Calculations on orthorhombic AgSi$_{2}$AsP$_{2}$ (Imm2) with r2SCAN yield a magnetic moment of 0.00 μB/formula unit. Calculations on tetragonal NiPt$_{2}$Fe$_{2}$Mn (P4/mmm) with AM05 (remark: not the ground state) yield a magnetic moment of 10.50 μB/formula unit. With r2SCAN, we obtain for tetragonal SRO327 (I4/mmm) a net moment of 4.14 μB per formula unit. With PBEsol, we obtain for trigonal praseodymium oxysulphide (P$\bar{3}$m1) (remark: other calculations of this phase find no net moment) a net moment per formula unit of 4.0 μB. With LDA, we obtain for tetragonal NiPtFeMn (P4mm) (remark: another spin order may be lower) a total magnetic moment of 6.80 μB/formula unit. Calculations on trigonal Sn$_{4}$Ru$_{6}$Pd (P3m1) with r2SCAN (remark: another spin order may be lower) yield a magnetic moment of 3.47 μB/formula unit. With r2SCAN+rVV10, we obtain for orthorhombic GeOSe (Cmc2$_{1}$) a total magnetic moment of 0.00 μB per formula unit. Calculations on monoclinic CoCu$_{2}$B$_{2}$O$_{6}$ (P2$_{1}$/c) with r2SCAN+U yield a total magnetic moment per formula unit of 0.00 μB. With PBEsol, we obtain for orthorhombic MoNbO$_{5}$ (Amm2) (remark: another spin order may be lower) a total magnetic moment of 0.57 μB per formula unit. Calculations on EuB2 (P6/mmm) with r2SCAN yield a magnetic moment of 7.1 μB per formula unit. Calculations on orthorhombic AlNaCs$_{2}$P$_{2}$ (Ibam) with vdW-DF3-opt2 yield a magnetic moment of 0.00 μB/formula unit. Calculations on monoclinic TlCsO (C2/m) with r2SCAN+rVV10 yield a magnetic moment per formula unit of 0.00 μB. With r2SCAN, we obtain for rhombohedral AlCr$_{3}$Nb$_{2}$ (R$\bar{3}$m) a magnetic moment of 0.00 μB/formula unit. With r2SCAN+rVV10, we obtain for monoclinic AmAl$_{2}$Cl$_{8}$ (P2/c) a magnetic moment per formula unit of 7.00 μB. Calculations on Gd2Co7-type Fe$_{7}$Th$_{2}$ with r2SCAN yield a magnetic moment per formula unit of 15.58 μB. Calculations on cubic Cu$_{3}$CaGe$_{4}$O$_{12}$ (Im$\bar{3}$) with B3LYP yield a net magnetic moment per formula unit of 3.0 μB.